Formula & Space group & Functional & Total magnetic moment [μB/formula unit] \\
\hline
AlCuTi₄C₂ & #187 & r²SCAN & 0.62 \\